1. hexagonal InPt2Ce (P6_3/mmc, no. 194): DFT (r2SCAN) DOS at the Fermi level (SOC included) 1.23 per eV per atom
2. orthorhombic SnHgCu2Te2Se2 (Fmm2, no. 42): r2SCAN+rVV10 DOS at the Fermi level (SOC included) 0.03 per eV per atom
3. tetragonal Ir2CaSrN2 (P-4m2, no. 115): DFT (r2SCAN) DOS at the Fermi level (SOC included) 0.28 per eV per atom
4. hexagonal WZr2B6 (P6/mmm, no. 191): DFT (r2SCAN) DOS at the Fermi level (SOC included) 0.27 per eV per atom, spin-orbit-corrected cohesive energy E_coh 6.94 eV atom⁻¹
5. tetragonal PtNiSi2 (P4mm, no. 99): DFT (r2SCAN) DOS at the Fermi level (SOC included) 0.22 per eV per atom, spin-orbit-corrected cohesive energy E_coh 5.20 eV atom⁻¹
6. Ba5Au5Zn2 (C2/m): DFT (r2SCAN) DOS at the Fermi level (SOC included) 0.65 per eV per atom
7. monoclinic AuZrY (P2_1/m, no. 11): DFT (r2SCAN) DOS at the Fermi level (SOC included) 0.85 per eV per atom
8. tetragonal IST (In3SbTe2) (I4/mmm, no. 139): r2SCAN+rVV10 DOS at the Fermi level (SOC included) 0.30 per eV per atom